DFT results

## NaSr3TaO6 [R-3c], hole carriers
r2SCAN + SOC results
Seebeck coefficient at 600 K (doping 1e+18 per cm³): 818 μV/K
Seebeck coefficient at 600 K (doping 1e+19 per cm³): 620 μV/K
Seebeck coefficient at 600 K (doping 1e+20 per cm³): 422 μV/K
Seebeck coefficient at 600 K (doping 1e+21 per cm³): 226 μV/K

## Ag3Bi3SnSe8 [R-3m], free carriers (electrons)
r2SCAN + SOC results
remark: The undoped crystal's own electrons and holes change the coefficient by 10 μV/K or more up to 10¹⁹ per cm³ at 300 K, up to 10²⁰ at 600 K and up to 10²⁰ at 900 K, and the second set's often at heavier doping and lower temperature too. Those values, of which some even have their sign reversed, hang on the gap, and on giving electrons and holes the same relaxation time. r2SCAN usually makes a gap too narrow. HSE06 gives these bands a gap of 0.45 eV
Seebeck coefficient at 600 K (doping 1e+18 per cm³): 94 μV/K
Seebeck coefficient at 600 K (doping 1e+19 per cm³): 43 μV/K
Seebeck coefficient at 600 K (doping 1e+20 per cm³): -131 μV/K
Seebeck coefficient at 600 K (doping 1e+21 per cm³): -57 μV/K

## Cu4Mo5O17 [P-1], hole carriers
r2SCAN + SOC results
remark: The undoped crystal's own electrons and holes change the coefficient by 10 μV/K or more up to 10¹⁸ per cm³ at 600 K and up to 10²⁰ at 900 K, and the second set's often at heavier doping and lower temperature too. Those values, of which some even have their sign reversed, hang on the gap, and on giving electrons and holes the same relaxation time. r2SCAN usually makes a gap too narrow. HSE06 gives these bands a gap of 1.66 eV; The holes are so heavy that they may hop rather than move in bands, which the calculation assumes
Seebeck coefficient at 600 K (doping 1e+18 per cm³): 549 μV/K
Seebeck coefficient at 600 K (doping 1e+19 per cm³): 548 μV/K
Seebeck coefficient at 600 K (doping 1e+20 per cm³): 353 μV/K
Seebeck coefficient at 600 K (doping 1e+21 per cm³): 160 μV/K

## SrGe(PO4)2 [C2/c], electrons
r2SCAN + SOC results
Seebeck coefficient at 600 K (doping 1e+18 per cm³): -539 μV/K
Seebeck coefficient at 600 K (doping 1e+19 per cm³): -343 μV/K
Seebeck coefficient at 600 K (doping 1e+20 per cm³): -167 μV/K
Seebeck coefficient at 600 K (doping 1e+21 per cm³): -84 μV/K